Calculated properties

Task: estimate the GGA-PBEsol result for Fe5Co2Pt2Ni (P4mm).
Answer: unit-cell volume 119.3 Å³, number of atoms in the cell 10 and volume per atom 11.93 Å³

Task: estimate the r²SCAN result for KInI2 (R-3m).
Answer: unit cell volume (hexagonal axes) 528.0 Å³ and number of atoms in the cell 12

Q: What does r²SCAN give for Sc2MoO6 (P321)?
A: The cell volume is 314.0 Å³ and the number of atoms in the cell is 27.

Task: estimate the r²SCAN result for Sr3LaPd4 (P4/mmm).
Answer: volume of the unit cell 203.4 Å³ and number of atoms in the cell 8